First-principles data

[PET-OMat-S (machine-learned potential)] Ba2NiP2 in I4/mmm: C11 = 60.06 GPa, C12 = 31.49 GPa, C13 = 5.99 GPa, C33 = 77.34 GPa, C44 = -3.30 GPa
[PET-OMat-S (machine-learned potential)] tetragonal CuAlTe2 (copper aluminum ditelluride) in P42/m, #84: C11 = 10.67 GPa, C12 = 3.09 GPa, C13 = 1.88 GPa, C33 = 23.52 GPa, C44 = -1.15 GPa
[PET-OMat-S (machine-learned potential)] trigonal PbBeZnSe3 in P3m1, #156: C11 = 66.40 GPa, C12 = 30.18 GPa, C13 = 23.31 GPa, C33 = 73.17 GPa, C44 = -31.61 GPa
[GGA-PBEsol] tetragonal Rb2HgGeSe4 in I-4, #82 (remark: doubtful: the cell is unstable against strain in DFT): C11 = 40.78 GPa, C12 = 27.69 GPa, C13 = 15.24 GPa, C33 = 21.59 GPa, C44 = 7.87 GPa
[PET-OMat-S (machine-learned potential)] rhombohedral Y3Si in R-3m, #166: C11 = 27.59 GPa, C12 = 34.97 GPa, C13 = 26.56 GPa, C33 = 88.95 GPa, C44 = 17.39 GPa
[r2SCAN meta-GGA] tetragonal Ti2TaZn in P4/mmm, #123 (remark: doubtful: the cell is unstable against strain in DFT): C11 = 97.39 GPa, C12 = 194.7 GPa, C13 = 117.3 GPa, C33 = 130.3 GPa, C44 = 74.45 GPa
[GGA-PBEsol] TaW2Al5 in P4/mmm (remark: doubtful: the cell is unstable against strain in DFT): C11 = 170.1 GPa, C12 = 223.4 GPa, C13 = 123.7 GPa, C33 = 232.9 GPa, C44 = 100.9 GPa
[SevenNet-l3i5 (machine-learned potential)] tetragonal Ca2ZrTiN4 in P4mm, #99: C11 = 129.9 GPa, C12 = 131.7 GPa, C13 = 89.16 GPa, C33 = 189.4 GPa, C44 = 47.18 GPa
[PET-OMat-S+D3(BJ) (machine-learned potential)] hexagonal CsNaLa2O4 in P-6m2, #187 (remark: doubtful: the cell is unstable against strain in DFT): C11 = 142.8 GPa, C12 = 68.75 GPa, C13 = 27.88 GPa, C33 = 105.7 GPa, C44 = -3.72 GPa
[GGA-PBEsol] hexagonal ZnRuAs in P-62m, #189 (remark: doubtful: the cell is unstable against strain in DFT): C11 = 228.1 GPa, C12 = 172.7 GPa, C13 = 132.5 GPa, C33 = 194.1 GPa, C44 = -98.39 GPa
[HSEsol] inverse spinel NiFe2O4 in Imma (remark: in the model cell's axes, which needn't be the real crystal's): C11 = 342 GPa, C12 = 142 GPa, C13 = 163 GPa, C33 = 293 GPa, C44 = 88.8 GPa, C66 = 65.6 GPa